Simulation summary

With r2SCAN+rVV10, we obtain for La4Si3 (No. 220) a net magnetic moment of 0.00 μB/formula unit.

Calculations on MoMnIrGe (No. 216) with WC (remark: doubtful) yield a net magnetic moment of 2.13 μB/formula unit.